DFT results

Cd4SeTe3 (space group Amm2) | PBEsol | unit-cell volume 522.7 Å³ | number of formula units Z 2 | volume per atom 32.67 Å³
Ni2Y7TeSe (space group Imm2) | r2SCAN | conventional cell volume (Z = 2) 564.0 Å³
C17H14O3S2 (space group P-1) | r2SCAN+rVV10 | unit cell volume (Z = 2) 706.3 Å³
Al2Ga4O9 (space group P-3c1) | HSE06 | conventional cell volume (Z = 2) 276.9 Å³ | volume per atom 9.230 Å³
TlNa2PO4 (space group I-42m) | HSE06 | unit cell volume 236.2 Å³ | number of formula units Z 2 | volume per atom 14.76 Å³
PbBaF6 (space group R-3m) | PET-MAD-S 1.6 (machine-learned potential) | unit cell volume (hexagonal axes) 382.6 Å³ | number of formula units Z 3
NbO2 (space group I4_1/amd) | PET-OMat-S (machine-learned potential) | volume of the conventional unit cell (Z = 4) 148.3 Å³
Zn6HgCdTe8 (space group Cm) | MACE-MPA-0 (machine-learned potential) | conventional cell volume 1009 Å³ | number of atoms in the cell 32
TbMoFe11 (space group Imm2) | r2SCAN | volume of the unit cell (26 atoms) 347.9 Å³
GaAlCuS3Br (space group Cm) | PET-MAD-S 1.6 (machine-learned potential) | unit cell volume 301.5 Å³ | number of atoms in the cell 14 | volume per atom 21.54 Å³
V2Co3O8 (space group R-3m) | PBE+U | unit cell volume (hexagonal axes, Z = 3) 445.4 Å³
TiAs (space group F-43m) | r2SCAN | unit cell volume 189.0 Å³ | number of atoms in the cell 8 | volume per atom 23.62 Å³
BeNaP (space group P4/nmm) | r2SCAN-L | conventional cell volume (Z = 2) 93.02 Å³
L12 Pd3Ti (space group Pm-3m) | r2SCAN | volume of the conventional unit cell (4 atoms) 59.00 Å³ | volume per atom 14.75 Å³
InGeTe3 (space group P-31m) | rVV10 | conventional cell volume 340.5 Å³ | number of formula units Z 2
B4P2NSb (space group P-4m2) | PET-OMat-S (machine-learned potential) | volume of the conventional unit cell 93.29 Å³ | number of atoms in the cell 8 | volume per atom 11.66 Å³